[PBE] half-Heusler ZrNiSn [F-43m]: unit cell volume (12 atoms) = 232.6 Å³, volume per atom = 19.38 Å³